First-principles data

Formula & Space group & System & Method & Remark & Result \\
\hline
Mo$_2$O$_9$Zn$_3$ & P2$_1$/m & small hole polaron & DFT (r2SCAN) & - & self-trapping energy 0.36 eV; energy level above the valence band maximum 0.92 eV; strain energy of the distorted lattice 0.56 eV \\
antimony sesquioxide & Pccn & small hole polaron & DFT (r2SCAN) & - & self-trapping energy 0.12 eV; energy level above the valence band maximum 0.84 eV; strain energy of the distorted lattice 0.72 eV \\
BaCuSeTe$_2$Y & Cmcm & excess electron self-trapped as a small polaron & r²SCAN+rVV10 & no self-trapped carrier was found & self-trapping energy 0.00 eV \\
Ag$_3$Ge$_3$P$_6$Sn$_2$ & I$\bar{4}$3m & excess electron self-trapped as a small polaron & DFT (r2SCAN) & no self-trapped carrier was found & self-trapping energy 0.00 eV \\
Cs$_2$H$_{12}$N$_6$Sn & P$\bar{3}$ & small hole polaron & r²SCAN+rVV10 & - & self-trapping energy 0.60 eV; energy level above the valence band maximum 1.69 eV; strain energy of the distorted lattice 1.09 eV \\
CsDyS$_4$ & P4/nbm & small hole polaron & r²SCAN+rVV10 & no self-trapped carrier was found & self-trapping energy 0.00 eV \\
dibismuth tritelluride & C2/m & small hole polaron & r²SCAN+rVV10 & no self-trapped carrier was found & self-trapping energy 0.00 eV \\
Ca$_9$CdO$_{10}$ & C2/m & small hole polaron & DFT (r2SCAN) & - & self-trapping energy 0.51 eV; energy level above the valence band maximum 1.24 eV; strain energy of the distorted lattice 0.73 eV \\
S$_3$TaTl & Pnma & excess electron self-trapped as a small polaron & DFT (r2SCAN) & no self-trapped carrier was found & self-trapping energy 0.00 eV \\
dysprosium(III) iodate & P2$_1$/c & excess electron self-trapped as a small polaron & DFT (r2SCAN) & - & self-trapping energy 1.29 eV; depth of the level below the bottom of the conduction band 3.23 eV; strain energy of the distorted lattice 1.94 eV; hopping energy barrier E$_{hop}$ 0.74 eV \\
Hg3ZnS4 & P-43m & self-trapped hole & r²SCAN+rVV10 & no self-trapped carrier was found & self-trapping energy 0.00 eV \\
SrBi2O4 & C2/m & self-trapped electron & r²SCAN+rVV10 & - & self-trapping energy 0.10 eV; depth of the level below the bottom of the conduction band 0.75 eV; strain energy of the distorted lattice 0.65 eV \\
Ba$_2$CaO$_6$U & C2/m & excess electron self-trapped as a small polaron & DFT (r2SCAN) & - & self-trapping energy 0.79 eV; depth of the level below the bottom of the conduction band 1.58 eV; strain energy of the distorted lattice 0.79 eV \\
Mg2CdS3 & Fdd2 & self-trapped electron & DFT (r2SCAN) & no self-trapped carrier was found & self-trapping energy 0.00 eV \\
Cu$_2$MgSnTe$_4$ & I$\bar{4}$2m & small hole polaron & r²SCAN+rVV10 & no self-trapped carrier was found & self-trapping energy 0.00 eV \\
Cu2B2SeS3 & C2 & self-trapped hole & DFT (r2SCAN) & no self-trapped carrier was found & self-trapping energy 0.00 eV \\